Simulation summary

| formula | space group | method | result |
|---|---|---|---|
| BaSrMg4In2Ga2 | Amm2, orthorhombic | DFT-HSE06 | unit-cell volume 544.3 Å³; number of formula units Z 2; volume per atom 27.21 Å³ |
| GaAlSeS | P3m1, trigonal | rVV10 | volume of the conventional unit cell (4 atoms) 95.66 Å³ |
| Cd4HgSe2Te3 | Imm2, orthorhombic | Stillinger-Weber (force field) | volume of the conventional unit cell 626.3 Å³; number of formula units Z 2 |
| LiCrMoCl7 | Pc, monoclinic | DFT-r2SCAN | unit-cell volume (20 atoms) 547.4 Å³ |
| Li4CuOsO6 | C2, monoclinic | DFT-r2SCAN | conventional cell volume (24 atoms) 211.7 Å³ |
| Ti3MoSi2 | Cmmm, orthorhombic | DFT-PBEsol | conventional cell volume (12 atoms) 175.0 Å³ |
| Sr2Nb2O7 | Cmc21 | DFT-PBEsol | volume of the conventional unit cell 602.7 Å³; number of atoms in the cell 44; volume per atom 13.70 Å³ |
| TiVB2 | P21/c, monoclinic | PET-OMat-S (machine-learned potential) | unit cell volume 157.7 Å³; number of formula units Z 4 |